Calculations on tetragonal BaCu2O2 [I41/amd, #141] with r2SCAN+rVV10 with independent particles and HSE06's gap, at 589 nm yield a birefringence Δn at 589 nm for a photon energy below the direct gap of 0.050 and a refractive index at 589 nm (for photon energies below the direct gap) of 2.39.

With r2SCAN+D3(BJ), we obtain for tetragonal XeF4 (xenon tetrafluoride) [I4/m, #87] (at 8 GPa) a computed E_g^dir of 3.511 eV.

With r2SCAN+rVV10 with HSE06 band edges, we obtain for a Ca interstitial in tetragonal Ca5Bi3F [I4/mcm, #140] (in the growth that favours it most) (remark: further charges may be stable) an E_f(q = +2, E_F = E_VBM) of 3.15 eV and an E_f(q = +1, E_F = E_VBM) of 2.97 eV.

Calculations on orthorhombic MnGeBO5 [Pnnm, #58] with r2SCAN+U yield a magnetic moment of 0.0 μ_B/atom.

With r2SCAN+rVV10, we obtain for orthorhombic Co2Si (001) on top of orthorhombic ScAlN2 (100) [wurtzite (11-20)] (remark: this method failed a lab check: work of separation) an interfacial work of separation of 2.04 J m-2.

Calculations on ZrSe2 monolayer supported on Pt (110) with r2SCAN+rVV10 (remark: the sheet didn't stay whole) yield an unrelaxed work of separation W_sep of 1.96 J m-2, an interfacial spacing of 2.14 Å, a contact work function of 5.46 eV and a vacuum level shift on adding the 2D layer of -0.291 eV.

Calculations on hexagonal Ti5Zn [P-62m, #189] with r2SCAN yield a crystallographic density D_x of 5.07 g/cm^3.

Calculations on a (001)-oriented monoclinic YAg3P2S8 surface [C2/c, #15] (outermost layer S, subsurface 2 S, P and S, from the bulk band edges) with r2SCAN yield a surface EA of 4.4 eV.

Calculations on Cs2ThBr4Cl2 [C2/m] with r2SCAN+rVV10 yield a mean Bader basin volume V_Bader of Cs of 39.4 Å^3, a mean Bader basin volume V_Bader of Th of 20.4 Å^3, a mean Bader basin volume V_Bader of Br of 40.2 Å^3 and a mean Bader basin volume V_Bader of Cl of 34.8 Å^3.

Calculations on tetragonal HfSiAs [P4/nmm, #129] with r2SCAN yield a ħω_p of 5.26 eV, a root-mean-square Fermi velocity of 8.10 ×10⁵ m/s, a resistivity–mean free path product (ρλ) of 15.0 ×10⁻¹⁶ Ω m², a minimum plasma frequency of 2.69 eV, a maximum plasma frequency of 6.15 eV and a resistivity–mean free path product along the best axis of 11.1 ×10⁻¹⁶ Ω m².

Calculations on tavorite lithium iron hydroxyphosphate with r2SCAN+U yield a computed E_gap of 2.9 eV.

With r2SCAN, we obtain for HfGe3O8 [P2/c] a magnetic moment of 0.0 μ_B/atom.

With r2SCAN, we obtain for hexagonal Ga5O7(OH) [P63mc, #186] (at 300 K) a median mean free path of heat-carrying phonons of 41 nm, a median velocity of the phonons responsible for heat conduction of 3.9 km s⁻¹ and a median relaxation time τ of the heat carriers of 8.5 ps.

With HSE06, we obtain for an Al antisite on the Ge site in BaAl2Ge2O8 feldspar (site 8f at 0.14 0.07 0.89) a (-/0) CTL above the VBM of 1.55 eV and a (-/0) CTL below the CBM of 4.38 eV.

With r2SCAN, we obtain for monoclinic Sr2CaAl2P4 [C2/m, #12] (at 300 K) a third- to second-order force ratio F_3/F_2 in percent at classical thermal displacements of 18, a four-phonon scattering as a percentage of all scattering of heat-carrying phonons of 7 and a percentage contribution of tunneling to thermal conductivity of 4.

With RPBE, we obtain for CaCu5-type lanthanum pentanickel [P6/mmm, #191] a magnetic moment of 0.3 μ_B/atom.

Calculations on triclinic NiSe2V2O10 [P-1, #2] with r2SCAN+rVV10 yield a maximum site-projected spin moment of 1.649 μ_B.

With r2SCAN with HSE06's shift, we obtain for 40.8B2O3–40ZrO2–19.2Y2O3 glass (mol%) (remark: a learned potential made the glass) a computed optical band gap E_g from the Tauc plot of 5.720 eV and a n at 633 nm of 1.861.

Calculations on tetragonal ordered Mg0.5Zn0.5O [P4/mmm, #123] with PBEsol yield a volume of 10 Å^3/atom.

Calculations on cubic Yb3GaC [Pm-3m, #221] with r2SCAN yield a volume of 22 Å^3/atom.

Calculations on a Be antisite on the Ge site in tetragonal ZnBeGe2N4 [I-4, #82] (site 2b at 0 0 0.5) with r2SCAN with HSE06 band edges yield a zero-phonon line for electron capture in charge state -1 of 2.18 eV, a Franck–Condon relaxation energy on electron trapping by the -1 charge state of 0.46 eV, a ⟨ħω⟩ (e⁻ capture, initial q = -1) of 79 meV, a lower-bound estimate of the Huang–Rhys parameter S for electron trapping in charge state -1 of 5.8 and a luminescence band maximum for radiative capture of an electron by the defect with charge -1 of 1.73 eV.

With r2SCAN, we obtain for cubic Ba2TmReO6 [Fm-3m, #225] a Ba 5p PDOS per atom integrated over occupied states of 5.9, an occupied Ba 5p band center relative to the Fermi level of -13.04 eV, a Tm 5d PDOS per atom integrated over occupied states of 1.3, an occupied Tm 5d band center relative to the Fermi level of -4.83 eV, a Re 5d PDOS per atom integrated over occupied states of 4.3 and an occupied Re 5d band center relative to the Fermi level of -4.97 eV.

With r2SCAN+U, we obtain for Fe3B7O13F [R3c] a magnetic moment of 0.0 μ_B/atom.

With r2SCAN0, we obtain for orthorhombic In2AlBAs4 [Amm2, #38] (+1.5% biaxial strain in the (001) plane) a strain energy of 3.788 meV per atom and a mean in-plane stress σ_∥ (positive = tensile) of 1.754 GPa.